Calculated properties

| compound | space group | functional | ⟨γ⟩_Wulff [J/m²] | dominant facet family's share of the equilibrium crystal shape (ECS) area [%] | Wulff shape flatness | elongation of the crystal's equilibrium form | degree of sphericity of the equilibrium crystal habit | nanoparticle formation energy (size 5 nm) [eV per atom] |
|---|---|---|---|---|---|---|---|---|
| SnY14Li2Si15 | Pmm2, No. 25 | r2SCAN | 0.61 | 63 | 3.13 | 1.24 | 0.69 | -0.662 |
| MgCs2S3 | P-1, No. 2 | r2SCAN+rVV10 | 0.34 | 22 | 1.12 | 1.22 | 0.92 | -1.226 |